DFT results

Crystal & Space group & Method & Result \\
\hline
Cd2SiGeAs4 & I-4 & LDA & unit-cell volume (16 atoms) 380.2 Å³; volume per atom 23.76 Å³ \\
CrPt$_2$Al$_4$ & R$\bar{3}$m, No. 166 & MACE-MPA-0 (machine-learned potential) & unit-cell volume (hexagonal axes, 21 atoms) 324.6 Å³ \\
TiSi(P$_2$O$_7$)$_2$ & P$\bar{3}$, No. 147 & r²SCAN+rVV10 & unit-cell volume (20 atoms) 244.2 Å³ \\
AlNi & P4/mmm, No. 123 & MACE-MPA-0 (machine-learned potential) & unit-cell volume 24.00 Å³; number of formula units Z 1 \\
RbAl$_3$SnAs$_4$ & P3m1, No. 156 & r²SCAN+rVV10 & unit-cell volume 235.3 Å³; number of formula units Z 1 \\
zinc-blende GaN & F-43m & Stillinger-Weber (force field) & unit-cell volume 91.87 Å³; number of atoms in the cell 8 \\
CdAc$_4$HgGe$_2$ & R$\bar{3}$m, No. 166 & PET-OMat-S (machine-learned potential) & unit-cell volume (hexagonal axes) 756.0 Å³; number of atoms in the cell 24 \\
Cd$_2$AsCl & P3m1, No. 156 & PBEsol & unit-cell volume 114.0 Å³; number of atoms in the cell 4; volume per atom 28.49 Å³ \\